First-principles data

SiO2(100) (I-42d) on top of Zn2SnO4(010) [spinel (110)] was studied in r2SCAN+rVV10, where its minimum atom–atom distance between film and substrate equals 1.61 Å. Fm-3m LaS(100) on C2/c Y2SiO5(10-1) was studied in r2SCAN+rVV10, where its minimum atom–atom distance between film and substrate equals 2.45 Å and its interface dipole potential equals -0.79 eV. Within r2SCAN+rVV10, NbSe3(001) on top of ZnAl2S4(110) is found to have a minimum atom–atom distance between film and substrate of 2.59 Å and an interface dipole potential of -0.41 eV. V2AlC(0001) on top of hexagonal MoTe2(0001) was studied in r2SCAN+rVV10, where its minimum atom–atom distance between film and substrate equals 2.61 Å and its interface dipole potential equals 0.502 eV. PdCoO2(01-12) on top of SrBi2Ta2O9(110) was studied in r2SCAN+rVV10, where its minimum atom–atom distance between film and substrate equals 1.88 Å and its interface dipole potential equals 0.85 eV. RuO2(110) on top of TiO2(110) (P4_2/mnm) was studied in r2SCAN+rVV10, where its minimum atom–atom distance between film and substrate equals 1.96 Å and its interface dipole potential equals -0.788 eV. Within r2SCAN+rVV10, Pm-3m AuZn(100) on Pmc21 ScAlN2(010) [wurtzite (10-10)] is found to have a minimum atom–atom distance between film and substrate of 1.93 Å and an interface dipole potential of 2.41 eV. Cr3Si(100) on top of Sr4As2O(001) was studied in r2SCAN+rVV10, where its minimum atom–atom distance between film and substrate equals 2.41 Å and its interface dipole potential equals 1.54 eV. Within r2SCAN+rVV10, LaSe(100) on top of Ti2N(110) is found to have a minimum atom–atom distance between film and substrate of 2.54 Å. P63/mmc Pm(0001) on I4/mmm Pr2O2Te(101) was studied in r2SCAN+rVV10, where its minimum atom–atom distance between film and substrate equals 2.29 Å and its interface dipole potential equals 2.14 eV. Within r2SCAN+rVV10, R-3m Pt3Te4(0001) on Pmn21 Cu2CdSiS4(110) is found to have a minimum atom–atom distance between film and substrate of 3.04 Å and an interface dipole potential of -0.25 eV. P4/nmm Ta2Se(001) on P-3m1 SnSe2(0001) was studied in r2SCAN+rVV10, where its minimum atom–atom distance between film and substrate equals 3.45 Å and its interface dipole potential equals -1.65 eV. MgAl2O4(100) on top of MgO(100) was studied in r2SCAN+rVV10, where its minimum atom–atom distance between film and substrate equals 1.87 Å. Within r2SCAN+rVV10, PdCoO2(0001) on top of SrCO3(100) is found to have a minimum atom–atom distance between film and substrate of 2.15 Å and an interface dipole potential of 0.76 eV. Pm-3m LuPd(111) on Pnma SrCaGe(001) was studied in r2SCAN+rVV10, where its minimum atom–atom distance between film and substrate equals 2.84 Å and its interface dipole potential equals 1.47 eV. Within r2SCAN+rVV10, β-MoTe2(001) on top of ZnTe(100), lattice match 2 is found to have a minimum atom–atom distance between film and substrate of 2.85 Å and an interface dipole potential of -0.383 eV. Within r2SCAN+rVV10, Fm-3m Ni(111) on Pmc21 InGaN2(010) [wurtzite (10-10)] is found to have a minimum atom–atom distance between film and substrate of 1.96 Å and an interface dipole potential of 0.63 eV. Within r2SCAN+rVV10, NiAl(110) on top of OsAs2(001) is found to have a minimum atom–atom distance between film and substrate of 2.33 Å and an interface dipole potential of -0.125 eV. Pd2Si(0001) on top of SrZnO2(001) was studied in r2SCAN+rVV10, where its minimum atom–atom distance between film and substrate equals 1.78 Å and its interface dipole potential equals 1.83 eV. Within r2SCAN+rVV10, Rh2P(110) on top of LaOS(201) is found to have a minimum atom–atom distance between film and substrate of 2.12 Å and an interface dipole potential of 1.36 eV. Within r2SCAN+rVV10, Ir(100) on top of NbAs(001) is found to have a minimum atom–atom distance between film and substrate of 2.43 Å. Within r2SCAN+rVV10, Ta2Si(112) on top of tetragonal ZrO2(100), lattice match 2 is found to have a minimum atom–atom distance between film and substrate of 1.86 Å and an interface dipole potential of 1.22 eV. YB12(111) on top of Na2Te(111) was studied in r2SCAN+rVV10, where its minimum atom–atom distance between film and substrate equals 2.69 Å. Within r2SCAN+rVV10, ScAs(100) on top of RuS2(100) is found to have a minimum atom–atom distance between film and substrate of 2.50 Å and an interface dipole potential of -0.371 eV. Within r2SCAN+rVV10, Cu(110) on top of NaAlF4(010) is found to have a minimum atom–atom distance between film and substrate of 2.36 Å and an interface dipole potential of 1.71 eV. Within r2SCAN+rVV10, P63/mmc Co(10-11) on P42/mnm SnO2(100) is found to have a minimum atom–atom distance between film and substrate of 1.87 Å and an interface dipole potential of -1.45 eV. WSi2(001) on top of ZrSe2(0001) was studied in r2SCAN+rVV10, where its minimum atom–atom distance between film and substrate equals 2.44 Å and its interface dipole potential equals -0.640 eV. ThTe(110) on top of BiS2(110) was studied in r2SCAN+rVV10, where its minimum atom–atom distance between film and substrate equals 2.69 Å. Pm-3m RuAl(110) on P63/mmc AgAlO2(10-10) was studied in r2SCAN+rVV10, where its minimum atom–atom distance between film and substrate equals 1.87 Å and its interface dipole potential equals 0.323 eV. Zr(0001) on top of RbLuO2(0001) was studied in r2SCAN+rVV10, where its minimum atom–atom distance between film and substrate equals 4.00 Å and its interface dipole potential equals 2.84 eV. Fd-3m Si(111) on P41212 TeO2(110) was studied in r2SCAN+rVV10, where its minimum atom–atom distance between film and substrate equals 1.67 Å. Fm-3m Cu(110) on R3m InSe(0001), fit 2 was studied in r2SCAN+rVV10, where its minimum atom–atom distance between film and substrate equals 2.37 Å and its interface dipole potential equals 0.211 eV.